1. rhombohedral BiFeO3(11-20) with a fcc Ag(110) overlayer: r2SCAN+rVV10 minimum distance across the interface d_min 2.27 Å
2. Zn2SnSe4 (I-42m), light: 520, lifetime: 1, gap: G0W0, bands: semilocal: G0W0@r2SCAN, with r2SCAN's spin-orbit correction calculated absorber band gap in the cell 2.27 eV
3. BaLaCuTe3 (Pnma, no. 62): r2SCAN+rVV10 rms vibrational amplitude of Ba in the a direction at 298 K 0.139 Å, rms displacement of Ba along the b axis at 298 K 0.098 Å, u_rms of Ba along c at 298 K 0.120 Å, rms vibrational amplitude of La in the a direction at 298 K 0.100 Å, rms displacement of La along the b axis at 298 K 0.094 Å, u_rms of La along c at 298 K 0.116 Å
4. Li2TiN2 (P-3m1, no. 164), at the lattice parameters of Li2HfN2: hybrid DFT (HSE06) calculated minimum vertical band gap 2.376 eV
5. PbS2 (I4/mcm): DFT-PBEsol volume 22.9 A^3/atom
6. FePd3Ni4 (I4/mmm, no. 139): PBEsol+DMFT long-time d-shell moment in the paramagnet (maximum over sites) 2.772 μ_B, largest instantaneous d-electron local moment 2.921 μ_B
7. Li2Nb4O11 (C2/c): r2SCAN shifted to the HSE06 gap static refractive index n(0) 2.23, high-frequency relative permittivity 4.95, refractive index n (λ = 589 nm) 2.31, static electronic birefringence 0.101, birefringence at 589 nm 0.118, Abbe number (νd) 20
8. KTlGeS3 (C2/m): r2SCAN+rVV10 mean Bader effective charge QB of K 0.85 e, mean Bader effective charge QB of Tl 0.61 e, mean Bader effective charge QB of Ge 1.40 e, mean Bader effective charge QB of S -0.95 e
9. In2AlGaSe4 (P1): DFT (r2SCAN) (remark: doubtful: this method may have relaxed the cell to another structure than the given one) lowest zone-centre optic mode frequency (negative when imaginary) 16.62 cm-1
10. InSnSbSe (R3m, no. 160), hole-type charge carriers: r2SCAN + spin-orbit coupling (remark: The undoped crystal's own electrons and holes change the coefficient by 10 μV/K or more up to 10²⁰ per cm³ at 300 K, up to 10²⁰ at 600 K and up to 10²¹ at 900 K, and the second set's often at heavier doping and lower temperature too. Those values hang on the overlap, and on giving electrons and holes the same relaxation time. r2SCAN can close a real gap. HSE06 gives these bands no gap) 300 K Seebeck coefficient when doped to 1e+18 carriers per cubic centimeter 23 μV/K, 300 K Seebeck coefficient when doped to 1e+19 carriers per cubic centimeter 24 μV/K, 300 K Seebeck coefficient when doped to 1e+20 carriers per cubic centimeter 27 μV/K, 300 K Seebeck coefficient when doped to 1e+21 carriers per cubic centimeter 21 μV/K
11. Al2Mo3O12 (Pbcn): DFT (r2SCAN) αe 8.00, hole polaron coupling constant (Froehlich alpha) 4.81, binding energy E_pol of a hole polaron 419 meV, average LO phonon energy 81 meV
12. CrPSeS3 (C2/m, no. 12): r2SCAN+rVV10 C46 0.8 GPa
13. orthorhombic strontium hafnate (Pnma, no. 62), Li on the Sr site: r2SCAN with HSE06 band edges number of unpaired spins in charge state +1 0.00, number of unpaired spins in charge state 0 1, number of unpaired spins in charge state -1 0.00
14. Mn2NiGa martensite (I-4m2, no. 119): DFT (r2SCAN) plasma energy ħω_p 3.10 eV, Fermi velocity vF (rms) 2.63 ×10⁵ m/s, ρ·λ 15.6 ×10⁻¹⁶ Ω m², ωp,min 3.05 eV, maximum plasma frequency 3.19 eV, electrical resistivity times electron mean free path (ρ·λ) for transport along the best axis 15.0 ×10⁻¹⁶ Ω m²
15. wurtzite AlN (P63mc), O on N's site next to interstitial N: hybrid DFT (HSE06) (remark: O_N–N_i(+3) is lower with its parts further apart; the host may rearrange around O_N–N_i(+3)) total magnetic moment in charge state +3 1 μ_B
16. CsInS2 (C2/c, no. 15): DFT (r2SCAN) (remark: doubtful: two programs disagree under PBEsol) lattice parameter a 8.267 Å